DFT results

Within LAK, I1 Li4 N1 [R-3m] is found to have a cell volume (hexagonal axes, 18 atoms) of 288.5 Å³. CdNiF4 [P4/mmm] was studied in MACE-MPA-0 (machine-learned potential) (remark: not the ground state), where its volume of the conventional unit cell (6 atoms) equals 71.32 Å³. Within r2SCAN+rVV10, Be2 Cd1 Se3 [Fdd2] is found to have a unit cell volume (Z = 16) of 1951 Å³. body-centered cubic Ag was studied in DFT-PBEsol, where its volume of the unit cell (2 atoms) equals 33.52 Å³. Within DFT-PBEsol, C2 Nb1 Zr1 [R-3m] is found to have a unit cell volume (hexagonal axes, 12 atoms) of 141.5 Å³. Be3P2 [Pn-3m] was studied in r2SCAN+rVV10, where its conventional cell volume equals 130.4 Å³ and its number of atoms in the cell equals 10. Within DFT-PBE, zircon-type YAsO4 is found to have a volume of the conventional unit cell (24 atoms) of 327.0 Å³ and a volume per atom of 13.62 Å³. La1 N1 O2 Tc1 [Pnma] was studied in DFT-r2SCAN, where its conventional cell volume equals 250.8 Å³ and its number of atoms in the cell equals 20.